Computed values

Crystal; Symmetry; Theory; Result
BaGaSnH; P3m1; r²SCAN; "Ga–H nearest-neighbor distance 1.72 Å; Ba–H nearest-neighbor distance 2.69 Å; Ga–Sn nearest-neighbor distance 2.72 Å"
Eu₅(BO₃)₃F; Pnma; r²SCAN; "B–O nearest-neighbor distance 1.37 Å; Eu–F nearest-neighbor distance 2.41 Å; Eu–O nearest-neighbor distance 2.43 Å"
Y₂MnPt₃Al₄; P-4m2; r²SCAN; "Pt–Al nearest-neighbor distance 2.47 Å; Mn–Al nearest-neighbor distance 2.54 Å; Y–Al nearest-neighbor distance 3.16 Å"
Pd₃PtSi₄; Pm; r²SCAN; "Pd–Si nearest-neighbor distance 2.41 Å; Pt–Si nearest-neighbor distance 2.42 Å"
Ca₂NiCu₃Sn₄; P-4m2; r²SCAN; "Cu–Sn nearest-neighbor distance 2.54 Å; Ni–Sn nearest-neighbor distance 2.55 Å; Ca–Ni nearest-neighbor distance 3.33 Å"
AgTeSeBr; P2₁/c; r2SCAN+rVV10; "Te–Se nearest-neighbor distance 2.58 Å; Ag–Br nearest-neighbor distance 2.66 Å"
AgCuF₄; P2₁/c; r2SCAN+U; "Cu–F nearest-neighbor distance 1.89 Å; Ag–F nearest-neighbor distance 2.07 Å"
ZrWAl; R-3m; r²SCAN; "W–W nearest-neighbor distance 2.66 Å; Al–Al nearest-neighbor distance 2.68 Å; W–Al nearest-neighbor distance 2.68 Å; Zr–Al nearest-neighbor distance 3.04 Å; Zr–W nearest-neighbor distance 3.10 Å"
MgS; R3m; r²SCAN; Mg–S nearest-neighbor distance 2.45 Å
C2H6BaN8O4; C2/c; r2SCAN+rVV10; "O–H nearest-neighbor distance 0.98 Å; N–H nearest-neighbor distance 1.06 Å; C–O nearest-neighbor distance 1.27 Å; N–N nearest-neighbor distance 1.30 Å; Ba–O nearest-neighbor distance 2.80 Å"
Ca₆Sn₂O; Fm-3m; r²SCAN; "Ca–O nearest-neighbor distance 2.40 Å; Ca–Sn nearest-neighbor distance 3.48 Å"
Tb₁₂Re₅C₁₅; P-62m; r²SCAN; "C–C nearest-neighbor distance 1.35 Å; Re–C nearest-neighbor distance 1.89 Å; Tb–C nearest-neighbor distance 2.36 Å"
K2Cu2IrO6; R-3m; r²SCAN; "Cu–O nearest-neighbor distance 1.80 Å; Ir–O nearest-neighbor distance 1.92 Å; K–O nearest-neighbor distance 2.76 Å"
Sr₂PtAu₂; C2/m; r²SCAN; "Pt–Au nearest-neighbor distance 2.69 Å; Sr–Pt nearest-neighbor distance 3.14 Å"
MnTiO₄; I-4m2; r2SCAN+U; "Mn–O nearest-neighbor distance 1.88 Å; Ti–O nearest-neighbor distance 1.93 Å"
La₂RhIrAs₂O₂; P-4m2; r²SCAN; "La–O nearest-neighbor distance 2.38 Å; Ir–As nearest-neighbor distance 2.46 Å; Rh–As nearest-neighbor distance 2.46 Å"